Calculated properties

Calculations on Au2PuCl6 (C2/c) with r2SCAN+rVV10 yield a ΔHf of -1.3 eV/atom.
With SCAN, we obtain for tetragonal In3Ru (#136) a ΔHf of -0.3 eV/atom.
With rev-vdW-DF2, we obtain for rhombohedral TaNb2TiC3 (#160) (remark: doubtful: it includes the strain energy of another functional's geometry) a ΔHf of -0.7 eV/atom.
With LDA, we obtain for cubic RhYLiP (#216) a ΔHf of -0.8 eV/atom.
With MACE-MPA-0 (machine-learned potential), we obtain for tetragonal Si2C3 (#119) a ΔHf of 0.1 eV/atom.
With r2SCAN, we obtain for orthorhombic CoFe2WP2 (#31) a ΔHf of -0.3 eV/atom.
With r2SCAN, we obtain for hexagonal InZr4C3 (#194) a ΔHf of -0.9 eV/atom.
Calculations on Tl2Ag2ThSe4 (C2/m) with r2SCAN yield a ΔHf of -0.9 eV/atom.